First-principles data

crystal & space group & method & elastic constant C33 [GPa] & elastic constant C44 [GPa] & Poisson's ratio (Hill average) \\
\hline
LuBiO2I2 & P4mm & LDA & 33.60 & 13.47 & 0.242 \\